DFT results

Formula & Space group & Theory & Remark & K/G & Longitudinal sound velocity [km s⁻¹] & v$_t$ [km s⁻¹] & Mean sound speed [km s⁻¹] & θ$_D$ [K] & κ$_L$,min [W m-1 K-1] \\
\hline
monoclinic BaCuCrF$_7$ & Cc & r2SCAN+U & - & 2.42 & 4.66 & 2.40 & 2.69 & 341 & 0.95 \\
tetragonal La$_2$YGe$_2$ & P4/mbm & r²SCAN & metallic, and in good metals electrons carry most of the heat & 1.66 & 4.33 & 2.50 & 2.78 & 272 & 0.56 \\
orthorhombic Sn$_3$Se$_2$S & Immm & r2SCAN+rVV10 & metallic, and in good metals electrons carry most of the heat & 1.78 & 4.15 & 2.35 & 2.61 & 263 & 0.56 \\
monoclinic CaSnS$_2$ & P2$_1$/m & r2SCAN+rVV10 & - & 1.60 & 4.77 & 2.78 & 3.09 & 320 & 0.70 \\
monoclinic Cu$_2$HfSeS$_2$ & C2/m & r²SCAN & - & 2.23 & 3.68 & 1.95 & 2.18 & 240 & 0.58 \\
triclinic ordered GeSe$_{0.75}$S$_{0.25}$ & P-1 & r2SCAN+rVV10 & - & 1.41 & 3.37 & 2.03 & 2.25 & 235 & 0.51 \\
tetragonal BaPdZnGe$_2$ & I-4m2 & r²SCAN & metallic, and in good metals electrons carry most of the heat & 2.09 & 3.99 & 2.16 & 2.41 & 258 & 0.60 \\
orthorhombic LuRhO$_3$ & Pnma & r²SCAN & - & 2.75 & 5.66 & 2.80 & 3.14 & 420 & 1.3 \\
delafossite LuAgO$_2$ & - & r²SCAN & - & 3.66 & 4.48 & 2.00 & 2.26 & 269 & 0.76 \\
monoclinic Ca$_2$PdZn & P2$_1$/m & r²SCAN & metallic, and in good metals electrons carry most of the heat & 2.25 & 3.98 & 2.10 & 2.35 & 240 & 0.53 \\
Ca7IrN6 & Ibam & r²SCAN & - & 1.82 & 6.17 & 3.47 & 3.87 & 457 & 1.1 \\
hexagonal Ca$_4$Rh$_2$CuZn & P-6m2 & r2SCAN+rVV10 & metallic, and in good metals electrons carry most of the heat & 2.72 & 3.55 & 1.76 & 1.98 & 196 & 0.43 \\
monoclinic Bi$_2$NiScO$_6$ & Pc & r2SCAN+U & - & 2.13 & 5.25 & 2.82 & 3.15 & 405 & 1.1 \\
orthorhombic Sc$_7$Al$_3$ & Immm & r²SCAN & metallic, and in good metals electrons carry most of the heat & 1.61 & 6.50 & 3.79 & 4.21 & 450 & 1.0 \\
rhombohedral Y$_2$RuZn$_3$ & R-3m & r²SCAN & metallic, and in good metals electrons carry most of the heat & 2.08 & 4.79 & 2.59 & 2.89 & 328 & 0.80 \\
monoclinic Au$_2$SiTe$_3$ & Cc & r2SCAN+rVV10 & - & 1.89 & 2.57 & 1.43 & 1.59 & 157 & 0.33 \\
CuC4ONH7Cl & C2/m & r2SCAN+rVV10 & - & 3.49 & 3.14 & 1.43 & 1.61 & 223 & 0.72 \\
Cu2Nb8O21 & C2/m & r²SCAN & - & 2.59 & 7.62 & 3.85 & 4.31 & 577 & 1.7 \\
monoclinic CaCoN$_3$ & C2/m & r²SCAN & - & 2.82 & 5.31 & 2.61 & 2.93 & 355 & 0.97 \\
monoclinic La$_4$RuSe$_2$S & P2/m & r2SCAN+rVV10 & metallic, and in good metals electrons carry most of the heat & 2.05 & 4.22 & 2.29 & 2.56 & 252 & 0.54 \\
AgCuSe2 & C2/m & r²SCAN & metallic, and in good metals electrons carry most of the heat & 3.59 & 2.87 & 1.29 & 1.46 & 158 & 0.40 \\
Cd3ZnTe4 & P-43m & r2SCAN+rVV10 & - & 2.87 & 3.38 & 1.65 & 1.85 & 172 & 0.36 \\
SrMgCu10 & Pmmm & r²SCAN & metallic, and in good metals electrons carry most of the heat & 2.42 & 4.78 & 2.47 & 2.76 & 337 & 0.91 \\
rhombohedral MgNiCo$_3$O$_8$ & R-3m & r2SCAN+U & - & 1.75 & 6.43 & 3.66 & 4.07 & 553 & 1.6 \\
Sc4Pd2CuGa & R-3m & r²SCAN & metallic, and in good metals electrons carry most of the heat & 2.52 & 5.14 & 2.62 & 2.93 & 334 & 0.84 \\
monoclinic Ba$_8$PdO$_2$ & C2/m & r2SCAN+rVV10 & metallic, and in good metals electrons carry most of the heat & 1.93 & 2.14 & 1.18 & 1.32 & 107 & 0.19 \\
tetragonal VFe$_4$ & I4/m & r²SCAN & metallic, and in good metals electrons carry most of the heat & 1.87 & 6.12 & 3.42 & 3.80 & 495 & 1.4 \\
tetragonal BaCo$_4$B$_4$ & P4$_2$/n & r²SCAN & metallic, and in good metals electrons carry most of the heat & 1.90 & 6.64 & 3.69 & 4.11 & 550 & 1.6 \\
MgCoRuGe & F-43m & r²SCAN & metallic, and in good metals electrons carry most of the heat & 1.76 & 5.77 & 3.28 & 3.65 & 460 & 1.2 \\
tetragonal Zr$_8$Mn & I4/mmm & r²SCAN & metallic, and in good metals electrons carry most of the heat & 2.84 & 4.45 & 2.18 & 2.45 & 258 & 0.61 \\
C8H8CoN4O2S2 & P21/c & r2SCAN+rVV10 & - & 3.39 & 3.87 & 1.78 & 2.00 & 269 & 0.84 \\
trigonal BiPtTeO$_6$ & P-31c & r²SCAN & metallic, and in good metals electrons carry most of the heat & 2.72 & 4.96 & 2.46 & 2.76 & 343 & 0.96 \\